DFT results

- rhombohedral Bi1 O3 Y1 [No. 161], Fe substituting for Y: HSE06 hybrid DFT (remark: further charges may be stable) E(2+/+) - E_VBM 0.29 eV, E_CBM - E(2+/+) 4.01 eV, E(+/0) - E_VBM 0.32 eV, E_CBM - E(+/0) 3.98 eV, E(0/−) - E_VBM 2.67 eV, E_CBM - E(0/−) 1.63 eV